First-principles data

1. NaMgGaF6 in P-31c: r2SCAN electron effective mass 0.60 electron masses